a learned potential, on slabs that it relaxed and DFT didn't predicts that Pt2Sc2O7 [Fd-3m] has a flatness of the equilibrium shape, from slabs that a learned potential relaxed and DFT didn't of 1 and an elongation of the equilibrium shape, from slabs that a learned potential relaxed and DFT didn't of 1.